[r2SCAN] Th2HfO6 [P-3m1]: net magnetic moment = 0.00 μB/atom
[PBEsol] NaCaHg [Pnma], wavelength: 350, thickness: 10: least plasma energy over polarisations = 3.79 eV, ratio of the second-greatest to the greatest of the three principal plasma energies = 0.91, reflectance at 350 nm = 41 %, plasmonic quality −ε1/ε2 at 350 nm = 0.68, lightness L* = 90, redness a* = 0.00